Computed values

hexagonal La3N2Br in P6_3/mmc, hexagonal by r²SCAN → reflectance dip wavelength 550 nm, reflectance at the local minimum of the reflection spectrum 8 %
cubic TiCuAuIn in F-43m, cubic by r²SCAN → reflectance dip wavelength 510 nm, reflectance at the local minimum of the reflection spectrum 38 %
tetragonal ScTi2Pt9 in P4/mmm, tetragonal by r²SCAN → reflectance dip wavelength 440 nm, reflectance at the local minimum of the reflection spectrum 61 %
monoclinic Ag2CuSnSe3S in Cm, monoclinic by r2SCAN+rVV10 → reflectance dip wavelength 500 nm, reflectance at the local minimum of the reflection spectrum 17 %
MnCoNiGe in F-43m by r²SCAN → reflectance dip wavelength 460 nm, reflectance at the local minimum of the reflection spectrum 38 %
cubic YPd6O8 in Fm-3m, cubic by r²SCAN → reflectance dip wavelength 500 nm, reflectance at the local minimum of the reflection spectrum 27 %
tetragonal LaCo2GeP in I4mm, tetragonal by r²SCAN → reflectance dip wavelength 540 nm, reflectance at the local minimum of the reflection spectrum 38 %
hexagonal CaLaPt8B2 in P6/mmm, hexagonal by r²SCAN → reflectance dip wavelength 480 nm, reflectance at the local minimum of the reflection spectrum 47 %
orthorhombic Cu5Al in Cmmm, orthorhombic by r²SCAN → reflectance dip wavelength 460 nm, reflectance at the local minimum of the reflection spectrum 39 %
cubic ScPdAuIn in F-43m, cubic by r²SCAN → reflectance dip wavelength 490 nm, reflectance at the local minimum of the reflection spectrum 30 %
tetragonal CaPd2As2 in P4/nmm, tetragonal by r²SCAN → reflectance dip wavelength 440 nm, reflectance at the local minimum of the reflection spectrum 27 %
orthorhombic EuIr2B2 in Fddd, orthorhombic by r²SCAN → reflectance dip wavelength 590 nm, reflectance at the local minimum of the reflection spectrum 38 %
Ba3LaO4 in C2/m by r²SCAN → reflectance dip wavelength 610 nm, reflectance at the local minimum of the reflection spectrum 1 %
monoclinic Mg4NiGa in C2/c, monoclinic by r²SCAN → reflectance dip wavelength 520 nm, reflectance at the local minimum of the reflection spectrum 69 %
SrMgPt2Zn2 in P-3m1 by r²SCAN → reflectance dip wavelength 620 nm, reflectance at the local minimum of the reflection spectrum 56 %
cubic Na6AgCl8 in Fm-3m, cubic by r²SCAN → reflectance dip wavelength 520 nm, reflectance at the local minimum of the reflection spectrum 3 %
monoclinic Sr3In2Ga4 in C2/m, monoclinic by r²SCAN → reflectance dip wavelength 510 nm, reflectance at the local minimum of the reflection spectrum 36 %
orthorhombic MnCo4Ga3 in Pmmm, orthorhombic by r²SCAN → reflectance dip wavelength 480 nm, reflectance at the local minimum of the reflection spectrum 44 %
tetragonal BaMgAuSn2 in I-4m2, tetragonal by r²SCAN → reflectance dip wavelength 660 nm, reflectance at the local minimum of the reflection spectrum 44 %
orthorhombic AgAuSn2Se4 in Fmm2, orthorhombic by r2SCAN+rVV10 → reflectance dip wavelength 470 nm, reflectance at the local minimum of the reflection spectrum 29 %
tetragonal YZrMn4Ge4 in P4/mmm, tetragonal by r²SCAN → reflectance dip wavelength 510 nm, reflectance at the local minimum of the reflection spectrum 44 %
tetragonal Cu2AuAlSe4 in I-42m, tetragonal by r²SCAN → reflectance dip wavelength 600 nm, reflectance at the local minimum of the reflection spectrum 2 %
Ba2AgIn4Sn3 in P-4m2 by r²SCAN → reflectance dip wavelength 650 nm, reflectance at the local minimum of the reflection spectrum 55 %
orthorhombic Mg6Zn5Al in Cmmm, orthorhombic by r²SCAN → reflectance dip wavelength 580 nm, reflectance at the local minimum of the reflection spectrum 75 %